Calculated properties

crystal & space group & method & result \\
\hline
Rh$_3$Ni$_3$Mn$_2$ & Pmmm, orthorhombic & r2SCAN meta-GGA & average QTAIM charge of Mn 0.82 e; average QTAIM charge of Ni -0.05 e; average QTAIM charge of Rh -0.50 e \\
C$_{12}$H$_8$O$_2$S & P2$_1$, monoclinic & r²SCAN+rVV10 & average QTAIM charge of C 0.11 e; average QTAIM charge of H 0.09 e; average QTAIM charge of O -1.17 e; average QTAIM charge of S 0.27 e \\
WTe2I & Pmmn & r²SCAN+rVV10 & average QTAIM charge of W 0.67 e; average QTAIM charge of Te -0.29 e; average QTAIM charge of I -0.10 e \\
pseudobrookite TiSc$_2$O$_5$ & - & r2SCAN meta-GGA & average QTAIM charge of Sc 2.10 e; average QTAIM charge of Ti 2.35 e; average QTAIM charge of O -1.31 e \\
SnCd$_2$Br$_6$ & C2/m, monoclinic & r²SCAN+rVV10 & average QTAIM charge of Cd 1.08 e; average QTAIM charge of Sn 1.17 e; average QTAIM charge of Br -0.56 e \\
Sr3CaV4O12 & P2/m & r²SCAN+U & average QTAIM charge of Sr 1.63 e; average QTAIM charge of Ca 1.64 e; average QTAIM charge of V 2.21 e; average QTAIM charge of O -1.28 e \\
HgEr & Pm$\bar{3}$m, cubic & r2SCAN meta-GGA & average QTAIM charge of Er 1.57 e; average QTAIM charge of Hg -1.57 e \\
SnMnTeO$_6$ & P$\bar{3}$1c, trigonal & r²SCAN+U & average QTAIM charge of Mn 1.63 e; average QTAIM charge of Sn 2.57 e; average QTAIM charge of Te 3.40 e; average QTAIM charge of O -1.27 e \\